Simulation summary

Zn4MgSr (space group F-43m)
functional: r²SCAN
remark: elastically unstable
elastic stiffness constant C11: 46.2 GPa
elastic stiffness constant C12: 55.3 GPa
elastic stiffness constant C44: 29.3 GPa

NbZnO3F (space group C2/m)
functional: r²SCAN
elastic stiffness constant C11: 170 GPa
elastic stiffness constant C12: 97.3 GPa
elastic stiffness constant C13: 104 GPa
elastic stiffness constant C22: 217 GPa
elastic stiffness constant C23: 103 GPa
elastic stiffness constant C33: 264 GPa

RhY6O12 (space group R-3)
functional: r²SCAN
elastic stiffness constant C11: 240 GPa
elastic stiffness constant C12: 126 GPa
elastic stiffness constant C13: 98.7 GPa
elastic stiffness constant C33: 254 GPa
elastic stiffness constant C44: 74.7 GPa
elastic stiffness constant C14: -5.9 GPa

SnBr4 (tin(IV) bromide) (space group P2_1/c)
functional: r2SCAN+rVV10
elastic stiffness constant C46: 0.0 GPa

olivine NiMgSiO4
functional: r2SCAN+U
elastic stiffness constant C11: 222 GPa
elastic stiffness constant C12: 93.3 GPa
elastic stiffness constant C13: 90.1 GPa
elastic stiffness constant C22: 251 GPa
elastic stiffness constant C23: 87.7 GPa
elastic stiffness constant C33: 343 GPa

Bi7O20P4 (space group P-1)
functional: r²SCAN
elastic stiffness constant C11: 163 GPa
elastic stiffness constant C12: 28.6 GPa
elastic stiffness constant C13: 53.7 GPa
elastic stiffness constant C22: 131 GPa
elastic stiffness constant C23: 47.6 GPa
elastic stiffness constant C33: 108 GPa

PtSr8Si2O14 (space group C2)
functional: r²SCAN
elastic stiffness constant C46: 4.3 GPa

Cu2Y2O5 (space group Pna2_1)
functional: r2SCAN and HSE06
elastic stiffness constant C44: 49.6 GPa
elastic stiffness constant C55: 70.7 GPa
elastic stiffness constant C66: 34.1 GPa

TiSmO3Cl (space group C2/m)
functional: r²SCAN
elastic stiffness constant C44: 32.6 GPa
elastic stiffness constant C55: 47.9 GPa
elastic stiffness constant C66: 35.5 GPa
elastic stiffness constant C15: -20.7 GPa
elastic stiffness constant C25: -0.5 GPa
elastic stiffness constant C35: -4.3 GPa

Ag4TeO5 (space group C2/c)
functional: r²SCAN
elastic stiffness constant C11: 101 GPa
elastic stiffness constant C12: 68.1 GPa
elastic stiffness constant C13: 48.4 GPa
elastic stiffness constant C22: 94.3 GPa
elastic stiffness constant C23: 52.5 GPa
elastic stiffness constant C33: 77.0 GPa

Sn3Au8Sr3 (space group Pnnm)
functional: r²SCAN
elastic stiffness constant C11: 100 GPa
elastic stiffness constant C12: 52.7 GPa
elastic stiffness constant C13: 71.2 GPa
elastic stiffness constant C22: 94.2 GPa
elastic stiffness constant C23: 51.4 GPa
elastic stiffness constant C33: 119 GPa

C26H32N2O8 (space group P-1)
functional: r2SCAN+rVV10
elastic stiffness constant C44: 11.3 GPa
elastic stiffness constant C55: 8.0 GPa
elastic stiffness constant C66: 10.1 GPa
elastic stiffness constant C14: -3.3 GPa
elastic stiffness constant C15: 2.5 GPa
elastic stiffness constant C16: -3.3 GPa

Y4CO3 (space group P2/c)
functional: r²SCAN
elastic stiffness constant C44: 110 GPa
elastic stiffness constant C55: 108 GPa
elastic stiffness constant C66: 98.4 GPa
elastic stiffness constant C15: -17.2 GPa
elastic stiffness constant C25: 10.4 GPa
elastic stiffness constant C35: -2.2 GPa

Zr3PtN (space group Cmcm)
functional: r²SCAN
elastic stiffness constant C44: 73.8 GPa
elastic stiffness constant C55: 102 GPa
elastic stiffness constant C66: 91.7 GPa

ZnPd6Fe2 (space group Fmmm)
functional: r²SCAN
elastic stiffness constant C11: 230 GPa
elastic stiffness constant C12: 165 GPa
elastic stiffness constant C13: 111 GPa
elastic stiffness constant C22: 195 GPa
elastic stiffness constant C23: 161 GPa
elastic stiffness constant C33: 232 GPa

MnMgP2O7 (space group P-1)
functional: r2SCAN+U
elastic stiffness constant C11: 171 GPa
elastic stiffness constant C12: 108 GPa
elastic stiffness constant C13: 87.8 GPa
elastic stiffness constant C22: 241 GPa
elastic stiffness constant C23: 60.2 GPa
elastic stiffness constant C33: 187 GPa

ZrHfSe6 (space group Pm)
functional: r2SCAN+rVV10
elastic stiffness constant C44: 18.6 GPa
elastic stiffness constant C55: 9.2 GPa
elastic stiffness constant C66: 28.3 GPa
elastic stiffness constant C15: -0.4 GPa
elastic stiffness constant C25: 0.2 GPa
elastic stiffness constant C35: 1.0 GPa

VCo4Ga3 (space group I4/mmm)
functional: r²SCAN
elastic stiffness constant C11: 335 GPa
elastic stiffness constant C12: 79.7 GPa
elastic stiffness constant C13: 151 GPa
elastic stiffness constant C33: 250 GPa
elastic stiffness constant C44: 119 GPa
elastic stiffness constant C66: 65.2 GPa

Au2AgMg8 (space group Immm)
functional: r²SCAN
elastic stiffness constant C11: 103 GPa
elastic stiffness constant C12: 45.8 GPa
elastic stiffness constant C13: 45.4 GPa
elastic stiffness constant C22: 65.2 GPa
elastic stiffness constant C23: 64.0 GPa
elastic stiffness constant C33: 66.5 GPa

Co2FeSnO6 (space group R3)
functional: r2SCAN+U
elastic stiffness constant C15: 2.9 GPa

SnAg3Se2S2 (space group C2)
functional: r2SCAN+rVV10
elastic stiffness constant C44: 16.6 GPa
elastic stiffness constant C55: 8.6 GPa
elastic stiffness constant C66: 15.1 GPa
elastic stiffness constant C15: -4.9 GPa
elastic stiffness constant C25: -0.7 GPa
elastic stiffness constant C35: 4.6 GPa

Ga2AgSe4 (space group P-42m)
functional: r2SCAN+rVV10
elastic stiffness constant C11: 61.0 GPa
elastic stiffness constant C12: 48.9 GPa
elastic stiffness constant C13: 28.5 GPa
elastic stiffness constant C33: 57.5 GPa
elastic stiffness constant C44: 14.3 GPa
elastic stiffness constant C66: 22.3 GPa

C8H10Br2MnN4O2 (space group C2/c)
functional: r2SCAN+rVV10
elastic stiffness constant C46: -0.8 GPa

MnZr2S4 (space group C2/m)
functional: r²SCAN
elastic stiffness constant C44: 41.4 GPa
elastic stiffness constant C55: 33.9 GPa
elastic stiffness constant C66: 50.6 GPa
elastic stiffness constant C15: -3.4 GPa
elastic stiffness constant C25: -3.6 GPa
elastic stiffness constant C35: -5.5 GPa